Formula & Symmetry & Theory & Remark & Result \\
\hline
rock-salt InN & Fm3̄m, no. 225 & r²SCAN & - & unit cell volume 101.3 Å³; number of formula units Z 4 \\
BaGeAs2 & I-42d & HSE06 & - & unit cell volume (16 atoms) 455.5 Å³ \\
MoSi2-type Au₂Al & I4/mmm, no. 139 & LDA & - & unit cell volume (Z = 2) 94.39 Å³ \\
rhombohedral Mn₃CoN (manganese cobalt nitride) & R3m, no. 160 & PBE & - & conventional cell volume (hexagonal axes, 15 atoms) 163.1 Å³ \\
rhombohedral LiLuS₂ (lithium lutetium sulfide) & R3̄m, no. 166 & vdW-DF-C09 & - & cell volume V (hexagonal axes) 226.1 Å³; number of formula units Z 3 \\
In5N2P2As & Imm2 & LDA & - & cell volume V 419.1 Å³; number of atoms in the cell 20 \\
monoclinic SbIn₃S₄Te₂ & Cm, no. 8 & PBEsol & - & unit-cell volume (Z = 2) 623.1 Å³; volume per atom 31.15 Å³ \\
trigonal intermetallic TaWAl₁₀ & P312, no. 149 & rSCAN & - & volume of the conventional unit cell (12 atoms) 185.6 Å³ \\
Sc2ZrGa & P4/mmm & PBEsol & - & volume of the unit cell (Z = 1) 82.04 Å³ \\
tetragonal intermetallic Zr₅Fe₄Rh & P4/mmm, no. 123 & MACE-MPA-0 (machine-learned potential) & - & conventional cell volume 163.6 Å³; number of formula units Z 1 \\
rhombohedral TiV₂MoO₆ (titanium vanadium molybdenum oxide) & R3, no. 146 & r²SCAN & doubtful & unit cell volume (hexagonal axes, 30 atoms) 312.6 Å³ \\
Cd2AgAlTe4 & I-42m & r²SCAN & - & cell volume V 526.8 Å³; number of formula units Z 2; volume per atom 32.93 Å³ \\